First-principles data

| compound | space group | theory | bulk modulus [GPa] |
|---|---|---|---|
| cubic ThGe | Fm3̄m, cubic | r²SCAN+rVV10 | 93 |
| hexagonal Ba₃In | P6₃/m, hexagonal | PBEsol | 13 |
| tetragonal Na₂PdH₄ | I4/mmm, tetragonal | r2SCAN | 24 |
| monoclinic Bi₃O₄Cl | C2/c, monoclinic | r2SCAN | 40 |
| rhombohedral Y₈ZnTe₄S₃ | R3̄m, rhombohedral | r²SCAN+rVV10 | 74 |
| tetragonal HfPdCu | I4mm, tetragonal | PET-MAD-S 1.6 (machine-learned potential) | 132 |
| hexagonal InTi₃N₂ | P6₃/mmc, hexagonal | r2SCAN | 179 |
| triclinic NaSiSe₂ | P1̄, triclinic | r²SCAN+rVV10 | 19 |